Simulation summary

[DFT-PBEsol] cadmium zinc selenide Cd5ZnSe6 (P-3m1): cell volume V = 258.3 Å³, number of atoms in the cell = 12, volume per atom = 21.53 Å³
[PBE+U] EuZn3Al7 intermetallic (R-3c): cell volume V (hexagonal axes, Z = 6) = 1214 Å³
[DFT-PBE] Th5Sn3 (P63/mcm): unit-cell volume (Z = 2) = 498.6 Å³, volume per atom = 31.16 Å³
[DFT-PBEsol] tellurium (P3_121): unit cell volume = 96.12 Å³, number of atoms in the cell = 3
[PET-OMat-S (machine-learned potential)] Ag2CuIn9 intermetallic (C2/m) (remark: doubtful: it relaxed to a cell whose proportions differ from the given one's by over 8%): unit cell volume = 582.9 Å³, number of formula units Z = 2
[DFT-r2SCAN] zinc platinum oxide Zn2Pt3O8 (R3m): unit cell volume (hexagonal axes) = 483.6 Å³, number of atoms in the cell = 39
[r2SCAN+U] cesium iron oxide Cs3Fe4O8 (P-4): unit cell volume = 286.9 Å³, number of formula units Z = 1, volume per atom = 19.13 Å³
[SevenNet-l3i5 (machine-learned potential)] MgCoSn2O6 (R3): conventional cell volume (hexagonal axes, 30 atoms) = 352.1 Å³, volume per atom = 11.74 Å³
[r2SCAN+D3(BJ)] Si2SeS3 (P2_1): unit cell volume = 287.1 Å³, number of formula units Z = 2
[r2SCAN+U] cobalt tantalum oxide Co3TaO6 (R3): unit-cell volume (hexagonal axes) = 310.5 Å³, number of formula units Z = 3
[DFT-r2SCAN] Bi3Sb5O14 (P1): cell volume = 338.0 Å³, number of atoms in the cell = 22, volume per atom = 15.37 Å³
[DFT-PBEsol] magnesium zinc sulfide Mg5Zn3S8 (Pm): cell volume = 340.1 Å³, number of formula units Z = 1
[DFT-r2SCAN] InCrFBr2 (P4/mmm): volume of the conventional unit cell (Z = 1) = 117.7 Å³
[DFT-r2SCAN] Y2Mg2Ru intermetallic (I4/mmm): volume of the conventional unit cell (Z = 2) = 237.2 Å³
[DFT-PBEsol] tantalum rhenium nitride TaReN2 (P-6m2): cell volume (4 atoms) = 41.04 Å³
[DFT-r2SCAN] gold scandium telluride AuScTe (R-3m): volume of the conventional unit cell (hexagonal axes, Z = 6) = 508.9 Å³
[DFT-PBEsol] La2Zr2O5Te2 (I4/mmm): unit cell volume (Z = 2) = 437.1 Å³, volume per atom = 19.87 Å³
[DFT-r2SCAN] LaCo2Al2 (P4/nmm): cell volume V = 169.4 Å³, number of formula units Z = 2
[DFT-PBEsol] Sc5Al3 intermetallic (I4/mmm): cell volume V = 319.9 Å³, number of formula units Z = 2
[DFT-r2SCAN] scandium gallium germanide ScGa2Ge (P4/mmm): unit cell volume = 69.40 Å³, number of formula units Z = 1, volume per atom = 17.35 Å³
[DFT-r2SCAN] TaNi9Al2 intermetallic (P4/mmm): unit-cell volume = 135.5 Å³, number of formula units Z = 1
[MACE-MPA-0 (machine-learned potential)] Zr5ScRu2Pt4 intermetallic (I4mm): cell volume V (24 atoms) = 441.8 Å³
[DFT-r2SCAN] Cd5Zn3Se4S4 (P-4): volume of the conventional unit cell = 394.9 Å³, number of formula units Z = 1
[r2SCAN+rVV10] potassium barium protactinium telluride K2BaPaTe4 (P2/m): unit cell volume = 316.8 Å³, number of atoms in the cell = 8